Computed values

- amorphous Al3O3N, Ti on Al's site, mean over sites, Fermi level at the valence band's top, against ω-Ti and fcc Al: r2SCAN (remark: the same calculation in HSE06 failed its lab check in oxides; a learned potential made the glass) formation energy (charge +1) -1.26 eV, formation energy (charge 0) 1.01 eV, formation energy (charge -1) 4.78 eV
- amorphous InGaZnO4, P on O's site, mean over sites, Fermi level at the valence band's top, against black P and O2 molecules: r2SCAN (remark: the same calculation in HSE06 failed its lab check; a learned potential made the glass) formation energy (charge +1) 3.05 eV, formation energy (charge 0) 5.30 eV, formation energy (charge -1) 6.42 eV